Computed values

According to r2SCAN+SOC, positive charge carriers (holes) in Ca₅Nb₄O₁₅ (No. 164) has a Seebeck coefficient at 900 K (doping 1e+18 per cm³) of 840 μV/K, a Seebeck coefficient at 900 K (doping 1e+19 per cm³) of 641 μV/K, a Seebeck coefficient at 900 K (doping 1e+20 per cm³) of 443 μV/K and a Seebeck coefficient at 900 K (doping 1e+21 per cm³) of 246 μV/K. At the HSE06+SOC level, electron transport in SrAg₂GeS₄ (No. 23) shows a Seebeck coefficient at 900 K (doping 1e+18 per cm³) of -497 μV/K, a Seebeck coefficient at 900 K (doping 1e+19 per cm³) of -304 μV/K and a Seebeck coefficient at 900 K (doping 1e+20 per cm³) of -152 μV/K. According to r2SCAN+SOC, electrons in Zn4B6O12S (I-43m) has a Seebeck coefficient at 900 K (doping 1e+18 per cm³) of -551 μV/K, a Seebeck coefficient at 900 K (doping 1e+19 per cm³) of -354 μV/K and a Seebeck coefficient at 900 K (doping 1e+20 per cm³) of -170 μV/K. At the r2SCAN+SOC level, electron transport in ordered Hf₀.₈₇₅Ti₀.₁₂₅O₂ (No. 2) (remark: The electrons are so heavy that they may hop rather than move in bands, which the calculation assumes) shows a Seebeck coefficient at 900 K (doping 1e+18 per cm³) of -794 μV/K, a Seebeck coefficient at 900 K (doping 1e+19 per cm³) of -595 μV/K, a Seebeck coefficient at 900 K (doping 1e+20 per cm³) of -396 μV/K and a Seebeck coefficient at 900 K (doping 1e+21 per cm³) of -195 μV/K. At the HSE06+SOC level, electrons in MgCdS2 (R3m) shows a Seebeck coefficient at 900 K (doping 1e+18 per cm³) of -445 μV/K, a Seebeck coefficient at 900 K (doping 1e+19 per cm³) of -252 μV/K and a Seebeck coefficient at 900 K (doping 1e+20 per cm³) of -95 μV/K. According to r2SCAN+SOC, positive charge carriers (holes) in Cs₃Bi (No. 225) (remark: The undoped crystal's own electrons and holes change the coefficient by 10 μV/K or more up to 10¹⁸ per cm³ at 600 K and up to 10¹⁹ at 900 K, and the second set's often at heavier doping and lower temperature too. Those values, of which some even have their sign reversed, hang on the gap, and on giving electrons and holes the same relaxation time. r2SCAN usually makes a gap too narrow. HSE06 gives these bands a gap of 0.54 eV) has a Seebeck coefficient at 900 K (doping 1e+18 per cm³) of -131 μV/K, a Seebeck coefficient at 900 K (doping 1e+19 per cm³) of 406 μV/K, a Seebeck coefficient at 900 K (doping 1e+20 per cm³) of 302 μV/K and a Seebeck coefficient at 900 K (doping 1e+21 per cm³) of 121 μV/K. At the HSE06+SOC level, electron transport in Cu₂SiSe₂S (No. 36) shows a Seebeck coefficient at 900 K (doping 1e+18 per cm³) of -689 μV/K, a Seebeck coefficient at 900 K (doping 1e+19 per cm³) of -491 μV/K, a Seebeck coefficient at 900 K (doping 1e+20 per cm³) of -296 μV/K and a Seebeck coefficient at 900 K (doping 1e+21 per cm³) of -120 μV/K. According to HSE06+SOC, positive charge carriers (holes) in defect chalcopyrite HgGa₂S₄ has a Seebeck coefficient at 900 K (doping 1e+18 per cm³) of 802 μV/K, a Seebeck coefficient at 900 K (doping 1e+19 per cm³) of 603 μV/K, a Seebeck coefficient at 900 K (doping 1e+20 per cm³) of 406 μV/K and a Seebeck coefficient at 900 K (doping 1e+21 per cm³) of 212 μV/K. According to HSE06+SOC, electron transport in BeSiSb₂ (No. 122) has a Seebeck coefficient at 900 K (doping 1e+18 per cm³) of -334 μV/K, a Seebeck coefficient at 900 K (doping 1e+19 per cm³) of -398 μV/K, a Seebeck coefficient at 900 K (doping 1e+20 per cm³) of -222 μV/K and a Seebeck coefficient at 900 K (doping 1e+21 per cm³) of -104 μV/K. According to HSE06+SOC, holes in Ca2ScTaO6 (P21/c) has a Seebeck coefficient at 900 K (doping 1e+18 per cm³) of 895 μV/K, a Seebeck coefficient at 900 K (doping 1e+19 per cm³) of 697 μV/K, a Seebeck coefficient at 900 K (doping 1e+20 per cm³) of 499 μV/K and a Seebeck coefficient at 900 K (doping 1e+21 per cm³) of 307 μV/K. At the r2SCAN+SOC level, electrons in In3GaO6 (R-3) shows a Seebeck coefficient at 900 K (doping 1e+18 per cm³) of -440 μV/K, a Seebeck coefficient at 900 K (doping 1e+19 per cm³) of -248 μV/K and a Seebeck coefficient at 900 K (doping 1e+20 per cm³) of -92 μV/K. At the HSE06+SOC level, positive charge carriers (holes) in RbAlO₂ (No. 227) shows a Seebeck coefficient at 900 K (doping 1e+18 per cm³) of 840 μV/K, a Seebeck coefficient at 900 K (doping 1e+19 per cm³) of 642 μV/K, a Seebeck coefficient at 900 K (doping 1e+20 per cm³) of 443 μV/K and a Seebeck coefficient at 900 K (doping 1e+21 per cm³) of 244 μV/K. At the HSE06+SOC level, electron transport in Zn₃In₂F₈ (No. 12) shows a Seebeck coefficient at 900 K (doping 1e+18 per cm³) of -732 μV/K, a Seebeck coefficient at 900 K (doping 1e+19 per cm³) of -533 μV/K, a Seebeck coefficient at 900 K (doping 1e+20 per cm³) of -337 μV/K and a Seebeck coefficient at 900 K (doping 1e+21 per cm³) of -151 μV/K. According to r2SCAN+SOC, positive charge carriers (holes) in orthorhombic CdP₂ has a Seebeck coefficient at 900 K (doping 1e+18 per cm³) of 750 μV/K, a Seebeck coefficient at 900 K (doping 1e+19 per cm³) of 553 μV/K, a Seebeck coefficient at 900 K (doping 1e+20 per cm³) of 359 μV/K and a Seebeck coefficient at 900 K (doping 1e+21 per cm³) of 185 μV/K. According to HSE06+SOC, positive charge carriers (holes) in WSe₂ (No. 187) has a Seebeck coefficient at 900 K (doping 1e+18 per cm³) of 654 μV/K, a Seebeck coefficient at 900 K (doping 1e+19 per cm³) of 457 μV/K, a Seebeck coefficient at 900 K (doping 1e+20 per cm³) of 261 μV/K and a Seebeck coefficient at 900 K (doping 1e+21 per cm³) of 92 μV/K. At the HSE06+SOC level, positive charge carriers (holes) in beta-MgCl₂ shows a Seebeck coefficient at 900 K (doping 1e+18 per cm³) of 752 μV/K, a Seebeck coefficient at 900 K (doping 1e+19 per cm³) of 554 μV/K, a Seebeck coefficient at 900 K (doping 1e+20 per cm³) of 358 μV/K and a Seebeck coefficient at 900 K (doping 1e+21 per cm³) of 180 μV/K. According to HSE06+SOC, electron transport in SrBiGaO₅ (No. 15) has a Seebeck coefficient at 900 K (doping 1e+18 per cm³) of -514 μV/K, a Seebeck coefficient at 900 K (doping 1e+19 per cm³) of -318 μV/K and a Seebeck coefficient at 900 K (doping 1e+20 per cm³) of -142 μV/K. According to HSE06+SOC, positive charge carriers (holes) in Ca₄V₂O₉ (No. 165) (remark: The holes are so heavy that they may hop rather than move in bands, which the calculation assumes) has a Seebeck coefficient at 900 K (doping 1e+18 per cm³) of 889 μV/K, a Seebeck coefficient at 900 K (doping 1e+19 per cm³) of 690 μV/K, a Seebeck coefficient at 900 K (doping 1e+20 per cm³) of 492 μV/K and a Seebeck coefficient at 900 K (doping 1e+21 per cm³) of 292 μV/K. According to HSE06+SOC, positive charge carriers (holes) in Ba₃Sr₂CaTe₆ (No. 12) has a Seebeck coefficient at 900 K (doping 1e+18 per cm³) of 614 μV/K, a Seebeck coefficient at 900 K (doping 1e+19 per cm³) of 416 μV/K, a Seebeck coefficient at 900 K (doping 1e+20 per cm³) of 226 μV/K and a Seebeck coefficient at 900 K (doping 1e+21 per cm³) of 76 μV/K. At the HSE06+SOC level, electrons in CuGaSeS (Cc) shows a Seebeck coefficient at 900 K (doping 1e+18 per cm³) of -406 μV/K, a Seebeck coefficient at 900 K (doping 1e+19 per cm³) of -217 μV/K and a Seebeck coefficient at 900 K (doping 1e+20 per cm³) of -81 μV/K. At the r2SCAN+SOC level, electron transport in ZrGeTe₃Se (No. 36) (remark: The undoped crystal's own electrons and holes change the coefficient by 10 μV/K or more up to 10¹⁸ per cm³ at 600 K and up to 10¹⁹ at 900 K, and the second set's often at heavier doping and lower temperature too. Those values hang on the gap, and on giving electrons and holes the same relaxation time. r2SCAN usually makes a gap too narrow. HSE06 gives these bands a gap of 0.84 eV) shows a Seebeck coefficient at 900 K (doping 1e+18 per cm³) of -65 μV/K, a Seebeck coefficient at 900 K (doping 1e+19 per cm³) of -342 μV/K, a Seebeck coefficient at 900 K (doping 1e+20 per cm³) of -265 μV/K and a Seebeck coefficient at 900 K (doping 1e+21 per cm³) of -95 μV/K. At the r2SCAN+SOC level, electron transport in rock salt CaTe shows a Seebeck coefficient at 900 K (doping 1e+18 per cm³) of -631 μV/K, a Seebeck coefficient at 900 K (doping 1e+19 per cm³) of -433 μV/K, a Seebeck coefficient at 900 K (doping 1e+20 per cm³) of -241 μV/K and a Seebeck coefficient at 900 K (doping 1e+21 per cm³) of -86 μV/K. At the r2SCAN+SOC level, electron transport in Ba₃Ag₂S₄ (No. 12) shows a Seebeck coefficient at 900 K (doping 1e+18 per cm³) of -614 μV/K, a Seebeck coefficient at 900 K (doping 1e+19 per cm³) of -418 μV/K, a Seebeck coefficient at 900 K (doping 1e+20 per cm³) of -235 μV/K and a Seebeck coefficient at 900 K (doping 1e+21 per cm³) of -87 μV/K. According to HSE06+SOC, electron transport in LaY₃Sc₄O₁₂ (No. 6) has a Seebeck coefficient at 900 K (doping 1e+18 per cm³) of -786 μV/K, a Seebeck coefficient at 900 K (doping 1e+19 per cm³) of -587 μV/K, a Seebeck coefficient at 900 K (doping 1e+20 per cm³) of -390 μV/K and a Seebeck coefficient at 900 K (doping 1e+21 per cm³) of -201 μV/K. According to HSE06+SOC, positive charge carriers (holes) in Li₂MgPb (No. 225) has a Seebeck coefficient at 900 K (doping 1e+18 per cm³) of 4 μV/K, a Seebeck coefficient at 900 K (doping 1e+19 per cm³) of 4 μV/K, a Seebeck coefficient at 900 K (doping 1e+20 per cm³) of 4 μV/K and a Seebeck coefficient at 900 K (doping 1e+21 per cm³) of 4 μV/K. At the r2SCAN+SOC level, positive charge carriers (holes) in ThTa₂O₇ (No. 12) shows a Seebeck coefficient at 900 K (doping 1e+18 per cm³) of 755 μV/K, a Seebeck coefficient at 900 K (doping 1e+19 per cm³) of 557 μV/K, a Seebeck coefficient at 900 K (doping 1e+20 per cm³) of 359 μV/K and a Seebeck coefficient at 900 K (doping 1e+21 per cm³) of 164 μV/K. According to r2SCAN+SOC, electrons in NbS2Br2 (P-1) has a Seebeck coefficient at 900 K (doping 1e+18 per cm³) of -717 μV/K, a Seebeck coefficient at 900 K (doping 1e+19 per cm³) of -519 μV/K, a Seebeck coefficient at 900 K (doping 1e+20 per cm³) of -321 μV/K and a Seebeck coefficient at 900 K (doping 1e+21 per cm³) of -130 μV/K. At the r2SCAN+SOC level, positive charge carriers (holes) in ordered W₀.₇₅Mo₀.₂₅Te₂ (No. 187) (remark: The undoped crystal's own electrons and holes change the coefficient by 10 μV/K or more up to 10¹⁸ per cm³ at 600 K and up to 10¹⁹ at 900 K, and the second set's often at heavier doping and lower temperature too. Those values hang on the gap, and on giving electrons and holes the same relaxation time. r2SCAN usually makes a gap too narrow) shows a Seebeck coefficient at 900 K (doping 1e+18 per cm³) of 85 μV/K, a Seebeck coefficient at 900 K (doping 1e+19 per cm³) of 370 μV/K, a Seebeck coefficient at 900 K (doping 1e+20 per cm³) of 243 μV/K and a Seebeck coefficient at 900 K (doping 1e+21 per cm³) of 107 μV/K. According to r2SCAN+SOC, electron transport in RhSeF (No. 156) (remark: The undoped crystal's own electrons and holes change the coefficient by 10 μV/K or more up to 10¹⁸ per cm³ at 900 K, and the second set's often at heavier doping and lower temperature too. Those values hang on the gap, and on giving electrons and holes the same relaxation time. r2SCAN usually makes a gap too narrow. HSE06 gives these bands a gap of 1.67 eV) has a Seebeck coefficient at 900 K (doping 1e+18 per cm³) of -563 μV/K, a Seebeck coefficient at 900 K (doping 1e+19 per cm³) of -547 μV/K, a Seebeck coefficient at 900 K (doping 1e+20 per cm³) of -356 μV/K and a Seebeck coefficient at 900 K (doping 1e+21 per cm³) of -190 μV/K. According to HSE06+SOC, holes in Ba3Mg2Sb4 (C2/m) has a Seebeck coefficient at 900 K (doping 1e+18 per cm³) of -24 μV/K, a Seebeck coefficient at 900 K (doping 1e+19 per cm³) of -18 μV/K, a Seebeck coefficient at 900 K (doping 1e+20 per cm³) of 32 μV/K and a Seebeck coefficient at 900 K (doping 1e+21 per cm³) of 43 μV/K. At the r2SCAN+SOC level, electron transport in ZrSnTe₄ (No. 36) (remark: The undoped crystal's own electrons and holes change the coefficient by 10 μV/K or more up to 10¹⁹ per cm³ at 600 K and up to 10²⁰ at 900 K, and the second set's often at heavier doping and lower temperature too. Those values, of which some even have their sign reversed, hang on the gap, and on giving electrons and holes the same relaxation time. r2SCAN usually makes a gap too narrow. HSE06 gives these bands a gap of 0.50 eV) shows a Seebeck coefficient at 900 K (doping 1e+18 per cm³) of 15 μV/K, a Seebeck coefficient at 900 K (doping 1e+19 per cm³) of -61 μV/K, a Seebeck coefficient at 900 K (doping 1e+20 per cm³) of -231 μV/K and a Seebeck coefficient at 900 K (doping 1e+21 per cm³) of -95 μV/K. According to HSE06+SOC, electron transport in ordered Sr₀.₅Ca₀.₅SnO₃ (No. 31) has a Seebeck coefficient at 900 K (doping 1e+18 per cm³) of -508 μV/K, a Seebeck coefficient at 900 K (doping 1e+19 per cm³) of -312 μV/K and a Seebeck coefficient at 900 K (doping 1e+20 per cm³) of -135 μV/K.